r²SCAN gives Y₃Cu₄Ge₂Si₂ (Immm, no. 71) an electronic DOS at the Fermi energy of 0.20 per eV per atom.
r²SCAN predicts that Sc2FeC2 (Pnma) has an electronic DOS at the Fermi energy of 0.35 per eV per atom.
r²SCAN predicts that Ir2NbGa (P4/mmm) has an electronic DOS at the Fermi energy of 0.39 per eV per atom.
r²SCAN predicts that MgAg₂In (P6₃/mmc, no. 194) has an electronic DOS at the Fermi energy of 0.22 per eV per atom.
r²SCAN gives Ba₂CuZn₄Ga₃ (P4̄m2, no. 115) an electronic DOS at the Fermi energy of 0.40 per eV per atom.
r²SCAN predicts that Sc₅S₆ (C2/m, no. 12) has an electronic DOS at the Fermi energy of 0.43 per eV per atom.
r²SCAN gives SrCrRhP₂ (I4̄m2, no. 119) an electronic DOS at the Fermi energy of 0.34 per eV per atom.
r²SCAN predicts that FeRh₃Ga₂ (P4/mmm, no. 123) has an electronic DOS at the Fermi energy of 0.37 per eV per atom.
r²SCAN predicts that Ag₆GaAl₅ (C2/m, no. 12) has an electronic DOS at the Fermi energy of 0.29 per eV per atom.
r²SCAN gives La₃ScMg₂ (Cmmm, no. 65) an electronic DOS at the Fermi energy of 1.24 per eV per atom.
r²SCAN gives Pt5Zn (Cmmm) an electronic DOS at the Fermi energy of 0.78 per eV per atom.
r²SCAN predicts that LiIrPt₂ (Cmmm, no. 65) has an electronic DOS at the Fermi energy of 0.50 per eV per atom.
r²SCAN predicts that Mg₅Hf (P4/mmm, no. 123) has an electronic DOS at the Fermi energy of 0.41 per eV per atom.
r²SCAN gives SrPdGeN (P4/nmm, no. 129) an electronic DOS at the Fermi energy of 0.24 per eV per atom.
r²SCAN gives CaV2As2 (I4/mmm) an electronic DOS at the Fermi energy of 0.54 per eV per atom.
r²SCAN predicts that PdIn (Pm3̄m, no. 221) has an electronic DOS at the Fermi energy of 0.31 per eV per atom.
r²SCAN gives MgHf₃N₄ (Pm3̄m, no. 221) an electronic DOS at the Fermi energy of 0.14 per eV per atom.
r²SCAN gives Sc₅ZrPt₆ (Immm, no. 71) an electronic DOS at the Fermi energy of 0.67 per eV per atom.
r²SCAN gives W₄Mo₃ (C2/m, no. 12) an electronic DOS at the Fermi energy of 0.47 per eV per atom.
r²SCAN predicts that W₃Cr₄ (I4/mmm, no. 139) has an electronic DOS at the Fermi energy of 0.23 per eV per atom.
r²SCAN gives PtGa (P6₃/mmc, no. 194) an electronic DOS at the Fermi energy of 0.23 per eV per atom.
r²SCAN predicts that ScZrCd₆ (P6̄m2, no. 187) has an electronic DOS at the Fermi energy of 0.40 per eV per atom.
r2SCAN+rVV10 predicts that BaIrSb₂ (R3̄m, no. 166) has an electronic DOS at the Fermi energy of 0.33 per eV per atom.
r²SCAN predicts that Sc₂Ru₂C₃ (C2/m, no. 12) has an electronic DOS at the Fermi energy of 0.46 per eV per atom.